First-principles data

r²SCAN gives the (10-11) surface of V4GaAlN2 [P-6m2] (ending in half a plane of N over Al) a vacuum work function of 4.2 eV.
r²SCAN gives a neutral barium vacancy in cubic TaGaBa<sub>2</sub>O<sub>6</sub> [Fm-3m, cubic] (barium chemical potential at its upper limit) a formation energy without structural relaxation of 10.58 eV and a change in total magnetic moment of 0.0 Bohr magnetons.
r²SCAN gives La4Ir2Sn3Ge2 [C2/m] a shear modulus G of 28.8 GPa, a Young modulus of 76.6 GPa, a Poisson's ratio (μ) of 0.33, a ρ<sub>calc</sub> of 8.46 g/cm3, a bulk modulus of elasticity of 72.9 GPa and an A^U of 1.7.
r²SCAN predicts that Li4B3C9 [Amm2] has a net magnetization of 0.0 μB/atom.